| compound | space group | method | remark | result |
|---|---|---|---|---|
| SmOCl (samarium oxychloride) | P4/nmm | r²SCAN | - | unit cell volume 107.1 Å³; number of formula units Z 2 |
| Pb₈Tb₁₈MgI₁₈ | P-3m1 | r²SCAN+rVV10 | - | unit cell volume (Z = 1) 1583 Å³ |
| TaHfC | P3m1 | revTPSS | - | unit cell volume 44.02 Å³; number of formula units Z 1 |
| ThHOCl | P-3m1 | HSE06+D3 | - | unit cell volume (Z = 2) 133.0 Å³ |
| SnC (tin carbide) | P-4m2 | PBEsol | - | unit cell volume (Z = 4) 134.7 Å³ |
| ThCr2Si2-type SrCo₂P₂ | - | MACE-MPA-0 (machine-learned potential) | - | unit cell volume (Z = 2) 167.6 Å³; volume per atom 16.76 Å³ |
| AgAlO2 | I-42d | MS2 | - | unit cell volume 201.5 Å³; number of atoms in the cell 16 |
| Hf₅Nb | Pmm2 | PET-OMAD-S (machine-learned potential) | - | unit cell volume (6 atoms) 125.2 Å³ |
| delta-Pd₂Al₃ | - | r²SCAN | - | unit cell volume (5 atoms) 79.50 Å³ |
| BiInO₄ | P2/c | r²SCANh | - | unit cell volume (12 atoms) 154.7 Å³; volume per atom 12.89 Å³ |
| LaYAl₂O₆ | I-42m | PBEsol | - | unit cell volume (20 atoms) 208.4 Å³; volume per atom 10.42 Å³ |
| V3S4Se2 | P3m1 | rVV10 | - | unit cell volume (9 atoms) 168.5 Å³; volume per atom 18.72 Å³ |
| In₅P₂Sb₃ | Immm | PBEsol | - | unit cell volume 490.7 Å³; number of formula units Z 2 |
| Na2LiSb | P63/mmc | r²SCAN+D3(BJ) | - | unit cell volume 199.4 Å³; number of formula units Z 2 |
| V₄AlC₃ MAX phase | - | PBEsol | - | unit cell volume 163.5 Å³; number of formula units Z 2; volume per atom 10.22 Å³ |
| NaW₂SbO₈ | C2 | r²SCAN+rVV10 | - | unit cell volume 315.4 Å³; number of formula units Z 2 |
| MgLaNi₂Bi₂ | P-3m1 | mBEEF | - | unit cell volume 126.7 Å³; number of formula units Z 1; volume per atom 21.12 Å³ |
| CaSn₂F₆ | Pnnm | PBE | - | unit cell volume 464.6 Å³; number of atoms in the cell 18 |
| Be₇CdSi₈As₄P₁₂ | P1 | HSE06 | - | unit cell volume 566.4 Å³; number of atoms in the cell 32 |
| Hf₃Nb₂S₁₀ | I4/mmm | PBEsol | - | unit cell volume (Z = 2) 560.0 Å³; volume per atom 18.67 Å³ |
| FeCoTe₄ | P2/m | r²SCAN+rVV10 | - | unit cell volume 141.3 Å³; number of formula units Z 1 |
| WB₂ (tungsten diboride) | Pnma | r²SCAN | - | unit cell volume (12 atoms) 111.8 Å³ |
| Hg₃O₂Cl₂ | P2₁/c | r²SCAN+rVV10 | - | unit cell volume (Z = 2) 271.7 Å³ |
| wurtzite indium phosphide | P6₃mc | r²SCAN | - | unit cell volume 102.9 Å³; number of atoms in the cell 4 |
| MgIrSb | P6₃/mmc | r²SCAN+rVV10 | - | unit cell volume 107.0 Å³; number of atoms in the cell 6 |
| SrAlSi | I4₁md | r²SCAN | - | unit cell volume (12 atoms) 292.4 Å³; volume per atom 24.37 Å³ |
| Cs₂HgCl₄ (cesium tetrachloromercurate) | Pnma | r²SCAN | - | unit cell volume (Z = 4) 1027 Å³ |
| Ti₂MnTl | P4/mmm | PBEsol | doubtful: it relaxed to a cell whose proportions differ from the given one's by over 8% | unit cell volume (Z = 1) 64.00 Å³ |
| Zr₅C₃S | P6₃mc | r²SCAN | - | unit cell volume (Z = 2) 281.2 Å³ |
| Ca₂Pd₂Sb | P4/mbm | r²SCAN | - | unit cell volume (Z = 2) 225.4 Å³ |
| Au7As | Fm-3m | r²SCAN | - | unit cell volume 568.0 Å³; number of formula units Z 4; volume per atom 17.75 Å³ |
| ZnSnAsP | Cc | r²SCAN+rVV10 | - | unit cell volume 377.8 Å³; number of atoms in the cell 16; volume per atom 23.61 Å³ |